Q: What does r²SCAN+U give for H2 Mn1 O6 Pu1 [#8]?
A: The μ_0M_s is 0.52 T.

Q: What does r²SCAN give for Co2 Cu1 Hf3 [#65]?
A: The plasma frequency ω_p is 4.15 eV, the rms Fermi velocity ⟨v_F²⟩^(1/2) is 4.73 ×10⁵ m/s, the figure of merit ρ_0λ is 14.7 ×10⁻¹⁶ Ω m², the minimum plasma frequency is 3.93 eV, the maximum plasma energy ħω_p is 4.41 eV and the ρ × λ (best axis) is 12.4 ×10⁻¹⁶ Ω m².

Task: estimate the r²SCAN result for Au2 La3 Y1 [#26].
Answer: V/N 29.6 Å³/atom

Task: estimate the HSE06 result for Cl6 Co1 Cs1 Ni1 [#149].
Answer: maximum magnitude of the atomic-sphere moment μ(Ni) 1.69 μ_B

Q: What does r²SCAN give for ordered NiIn0.5Ga2.5 [#71]?
A: The Ni 3d contribution to N(E_F) in states per eV per Ni atom is 0.38, the In 5s contribution to N(E_F) in states per eV per In atom is 0.084, the In 5p contribution to N(E_F) in states per eV per In atom is 0.25, the Ga 4s contribution to N(E_F) in states per eV per Ga atom is 0.076 and the Ga 4p contribution to N(E_F) in states per eV per Ga atom is 0.19.

Task: estimate the r²SCAN+U+rVV10 result for Cl2 Cr1 Cs2 I2 [#64].
Answer: 300 K effective density of valence-band states N_V 3.2e+20 cm⁻³, E(VB) − E(VB−1) in the spin channel of the valence-band maximum 0.00 eV and absolute VBM↑–VBM↓ separation 0.92 eV

Q: What does r²SCAN give for Ag6 In2 Zn1 [#136]?
A: The plasma frequency ω_p is 7.58 eV, the rms Fermi velocity ⟨v_F²⟩^(1/2) is 12.1 ×10⁵ m/s, the figure of merit ρ_0λ is 10.7 ×10⁻¹⁶ Ω m², the minimum plasma frequency is 7.55 eV, the maximum plasma energy ħω_p is 7.59 eV and the ρ × λ (best axis) is 10.7 ×10⁻¹⁶ Ω m².

Q: What does r²SCAN+rVV10 with HSE06 band edges give for the point defect S_Ge in beta-GeS2 [#14] (4e site (0.34, 0.5, 0.7)) (remark: further charges may be stable)?
A: The (+/0) charge transition level above the VBM is 1.10 eV, the (+/0) charge transition level below the CBM is 2.36 eV, the (0/2-) charge transition level above the VBM is 2.34 eV and the (0/2-) charge transition level below the CBM is 1.13 eV.

Q: What does r²SCAN with HSE06 band edges give for the point defect V_Ba in Ba1 O10 Sc2 Si3 [#11] (defect formation energy minimized over growth conditions) (remark: further charges may be stable)?
A: The defect formation energy at mid-gap is 0.57 eV.

Q: What does r²SCAN+rVV10 give for Al1 Bi4 Sr4 [#137]?
A: The shortest Al–Bi distance is 2.76 Å and the shortest Sr–Al distance is 3.31 Å.

Task: estimate the PBEsol result for Al3 Pd1 Sr1 [#107].
Answer: average DOS within approximately ±0.2 eV of the Fermi level 0.461 states/eV per atom, Hill-averaged shear modulus G_H 37.20 GPa, Young's modulus (Voigt–Reuss–Hill average) 95.61 GPa, single-crystal elastic constant C11 125.7 GPa, single-crystal elastic constant C12 29.29 GPa and single-crystal elastic constant C13 60.49 GPa

Task: estimate the r²SCAN result for the Mössbauer signal from 119Sn nuclei in Ni1 Sn2 [#225].
Answer: chemical isomer shift of tin relative to SnO2 or CaSnO3 1.98 mm/s and tin quadrupole splitting Δ 0.00 mm/s

Q: What does r²SCAN+rVV10 give for Ag1 Cl6 Rb1 Sb1 [#149]?
A: The magnetic moment is 0.00 μB per atom.

Task: estimate the r²SCAN+rVV10 result for Ba1 Cr2 Se4 [#59].
Answer: E(VB) − E(VB−1) in the spin channel of the valence-band maximum 0.01 eV

Q: What does sX-LDA give for Cl2 Li1 Tl1 [#63] ((010) in-plane biaxial strain of +3%, no out-of-plane cell relaxation)?
A: The theoretical direct band gap is 4.288 eV.

Task: estimate the r²SCAN+rVV10 result for Bi1 Cl6 K1 Sr1 [#163].
Answer: main component V_zz of the EFG tensor at K 0.46 ×10²¹ V/m², η of the EFG at K 0.00, magnitude of e²qQ/h at the K site 0.665 MHz, highest-frequency K NQR line 0.332 MHz, main component V_zz of the EFG tensor at Sr 2.44 ×10²¹ V/m² and η of the EFG at Sr 0.00